## CoGeF6 in R-3
r2SCAN+U results
separation of the two highest valence bands in the VBM spin channel: 0.00 eV

## Ag3ReCl2F6 in C2/m, no. 12
r2SCAN meta-GGA results
separation of the two highest valence bands in the VBM spin channel: 0.13 eV

## Cs4Mn3InCl12 in Im-3m, no. 229
r2SCAN+U+rVV10 results
separation of the two highest valence bands in the VBM spin channel: 2.18 eV

## LiMgRhO4 in Imma
r2SCAN meta-GGA results
separation of the two highest valence bands in the VBM spin channel: 0.00 eV

## Mn2FeTi3(PO4)6 in R3, no. 146
r2SCAN+U results
separation of the two highest valence bands in the VBM spin channel: 2.46 eV
separation of the valence-band edges of the two spin channels: 1.70 eV

## C9H12Br2CuN4O3 in P-1, no. 2
r2SCAN+rVV10 results
separation of the two highest valence bands in the VBM spin channel: 0.16 eV

## Ba4ZrV3O12 in C2, no. 5
r2SCAN+U results
separation of the two highest valence bands in the VBM spin channel: 0.21 eV

## RuIrF6 in P312, no. 149
r2SCAN meta-GGA results
separation of the two highest valence bands in the VBM spin channel: 0.00 eV

## Zn2MnO3 in Cc, no. 9
r2SCAN+U results
separation of the two highest valence bands in the VBM spin channel: 0.00 eV

## LiAg4F7 in P1, no. 1
r2SCAN meta-GGA results
separation of the two highest valence bands in the VBM spin channel: 0.02 eV

## AmI2·2H2O in C2/c
r2SCAN meta-GGA results
separation of the two highest valence bands in the VBM spin channel: 0.00 eV
separation of the valence-band edges of the two spin channels: 2.51 eV

## LaFeF6 in Fm-3m
r2SCAN+U results
separation of the two highest valence bands in the VBM spin channel: 0.01 eV

## Bi2NiHfO6 in P21/c
r2SCAN+U results
separation of the two highest valence bands in the VBM spin channel: 0.00 eV

## CuMgF5 in Immm, no. 71
r2SCAN meta-GGA results
separation of the two highest valence bands in the VBM spin channel: 0.03 eV

## K3Ca2PuO6 in C2/m, no. 12
r2SCAN meta-GGA results
separation of the two highest valence bands in the VBM spin channel: 0.00 eV

## RbBiCo2Cl8 in R-3
r2SCAN+U+rVV10 results
separation of the two highest valence bands in the VBM spin channel: 0.06 eV